CaZnAs (C2/m); r2SCAN; unit cell volume (12 atoms) 271.9 Å³; volume per atom 22.66 Å³